DFT results

Formula  Symmetry  Functional  Harmonic heat capacity at 298 K by a learned potential [J/(mol K)]
Mo$_{2}$Ba$_{3}$O$_{9}$  #167  a learned potential, harmonic, at constant volume, without any electrons' part, on a structure that the potential relaxed and DFT didn't  274
HfNi$_{2}$BaO$_{6}$  #12  PET-OMat, harmonic, at constant volume, on a structure that the potential relaxed and DFT didn't  206